Simulation summary

## AcSI (R-3m)
r²SCAN+rVV10 results
phonon entropy at 50 K: 25.2 J/(mol K)
phonon entropy at 100 K: 57.3 J/(mol K)
phonon entropy at 200 K: 100.8 J/(mol K)
phonon entropy at 298 K: 129.0 J/(mol K)
phonon entropy at 600 K: 180.0 J/(mol K)
phonon entropy at 1000 K: 218.1 J/(mol K)

## AuCrSnSe3 (gold chromium tin selenide) (Cmcm)
r²SCAN results
phonon entropy at 50 K: 40.2 J/(mol K)
phonon entropy at 100 K: 99.6 J/(mol K)
phonon entropy at 200 K: 186.0 J/(mol K)
phonon entropy at 298 K: 242.4 J/(mol K)
phonon entropy at 600 K: 344.4 J/(mol K)
phonon entropy at 1000 K: 420.6 J/(mol K)

## MgBeSe2 (Cm)
r²SCAN results
phonon entropy at 50 K: 10.8 J/(mol K)
phonon entropy at 100 K: 34.0 J/(mol K)
phonon entropy at 200 K: 76.8 J/(mol K)
phonon entropy at 298 K: 109.2 J/(mol K)
phonon entropy at 600 K: 173.6 J/(mol K)
phonon entropy at 1000 K: 223.2 J/(mol K)

## BiBO3 (P21/c)
r²SCAN results
phonon entropy at 50 K: 12.0 J/(mol K)
phonon entropy at 100 K: 34.5 J/(mol K)
phonon entropy at 200 K: 73.0 J/(mol K)
phonon entropy at 298 K: 103.5 J/(mol K)
phonon entropy at 600 K: 171.0 J/(mol K)
phonon entropy at 1000 K: 228.5 J/(mol K)

## Zr3TiS8 (R-3m)
r²SCAN+rVV10 results
phonon entropy at 50 K: 35 J/(mol K)
phonon entropy at 100 K: 102 J/(mol K)
phonon entropy at 200 K: 238 J/(mol K)
phonon entropy at 298 K: 340 J/(mol K)
phonon entropy at 600 K: 538 J/(mol K)
phonon entropy at 1000 K: 688 J/(mol K)

## CsGd2Ag3Se5 (cesium gadolinium silver selenide) (Cmcm)
r²SCAN+rVV10 results
phonon entropy at 50 K: 89 J/(mol K)
phonon entropy at 100 K: 216 J/(mol K)
phonon entropy at 200 K: 384 J/(mol K)
phonon entropy at 298 K: 488 J/(mol K)
phonon entropy at 600 K: 678 J/(mol K)
phonon entropy at 1000 K: 817 J/(mol K)

## Fe6GaSi (iron gallium silicide) (P4/mmm)
r²SCAN results
phonon entropy at 50 K: 8.8 J/(mol K)
phonon entropy at 100 K: 47.2 J/(mol K)
phonon entropy at 200 K: 137.6 J/(mol K)
phonon entropy at 298 K: 205.6 J/(mol K)
phonon entropy at 600 K: 337.6 J/(mol K)
phonon entropy at 1000 K: 438.4 J/(mol K)

## zinc-blende BePo (F-43m)
r²SCAN results
phonon entropy at 50 K: 10.8 J/(mol K)
phonon entropy at 100 K: 25.2 J/(mol K)
phonon entropy at 200 K: 46.4 J/(mol K)
phonon entropy at 298 K: 62.2 J/(mol K)
phonon entropy at 600 K: 94.2 J/(mol K)
phonon entropy at 1000 K: 119.0 J/(mol K)

## Ba2TmInSe5 (Cmc21)
r²SCAN+rVV10 results
phonon entropy at 50 K: 60.3 J/(mol K)
phonon entropy at 100 K: 159.3 J/(mol K)
phonon entropy at 200 K: 294.3 J/(mol K)
phonon entropy at 298 K: 379.8 J/(mol K)
phonon entropy at 600 K: 533.7 J/(mol K)
phonon entropy at 1000 K: 648.0 J/(mol K)

## Ca2PtGaO6 (calcium platinum gallium oxide) (P21/c)
r²SCAN results
phonon entropy at 50 K: 8 J/(mol K)
phonon entropy at 100 K: 41 J/(mol K)
phonon entropy at 200 K: 123 J/(mol K)
phonon entropy at 298 K: 194 J/(mol K)
phonon entropy at 600 K: 346 J/(mol K)
phonon entropy at 1000 K: 468 J/(mol K)

## Ca3Ta2O8 (calcium tantalum oxide) (Cmce)
r²SCAN results
phonon entropy at 50 K: 22 J/(mol K)
phonon entropy at 100 K: 75 J/(mol K)
phonon entropy at 200 K: 187 J/(mol K)
phonon entropy at 298 K: 278 J/(mol K)
phonon entropy at 600 K: 473 J/(mol K)
phonon entropy at 1000 K: 630 J/(mol K)

## Tl6SeI4 (P4/mnc)
r²SCAN+rVV10 results
phonon entropy at 50 K: 210 J/(mol K)
phonon entropy at 100 K: 377 J/(mol K)
phonon entropy at 200 K: 561 J/(mol K)
phonon entropy at 298 K: 669 J/(mol K)
phonon entropy at 600 K: 860 J/(mol K)
phonon entropy at 1000 K: 1000 J/(mol K)
experiment: standard entropy 671 J/(mol K) (298 K, EMF)